DFT results

| formula | symmetry | method | result |
|---|---|---|---|
| Cs2Te3 | Cmc21 | LDA | unit cell volume 802.4 Å³; number of formula units Z 4 |
| TiPdPb | F4̄3m | LDA | unit cell volume (Z = 4) 234.2 Å³; volume per atom 19.52 Å³ |
| titanium(II) selenide | P6̄m2 | HISS+SOC | unit cell volume (Z = 1) 33.03 Å³; volume per atom 16.52 Å³ |
| LaTaTcO₆ | F4̄3m | r²SCANh | unit cell volume 482.4 Å³; number of atoms in the cell 36 |
| pseudocubic cadmium indium selenide | - | r2SCAN | unit cell volume (7 atoms) 204.1 Å³ |
| Rb₂B₂P₂S₉ | Pmn2₁ | r²SCAN+rVV10 | unit cell volume 711.0 Å³; number of formula units Z 2; volume per atom 23.70 Å³ |
| NiNbGe₂ | P4/nmm | PET-OMat-S (machine-learned potential) | unit cell volume (8 atoms) 121.1 Å³; volume per atom 15.13 Å³ |
| ZnFeO₃ | P1̄ | r2SCAN | unit cell volume 99.70 Å³; number of formula units Z 2; volume per atom 9.970 Å³ |
| CaLaAuCu | P3m1 | vdW-DF-C09 | unit cell volume 102.0 Å³; number of formula units Z 1; volume per atom 25.49 Å³ |
| Li2ScAlO4 | R-3m | rigid-ion Morse (force field) | unit cell volume (hexagonal axes, Z = 6) 550.1 Å³ |
| WMo₂ | Fd3̄m | PBEsol | unit cell volume (Z = 8) 380.7 Å³ |
| Mo₃AsP₂ | R32 | PBEsol | unit cell volume (hexagonal axes, Z = 3) 264.8 Å³ |
| RbSe₃Br | R3m | r2SCAN | unit cell volume (hexagonal axes, 15 atoms) 549.1 Å³ |
| Ga₂AsBi | I4̄2d | HSE06 | unit cell volume 433.2 Å³; number of atoms in the cell 16 |
| Sn2GeSiO8 | C2/m | PBEsol | unit cell volume 496.0 Å³; number of formula units Z 4 |
| CsK₂CdF₅ | Immm | PBEsol | unit cell volume (Z = 2) 347.3 Å³ |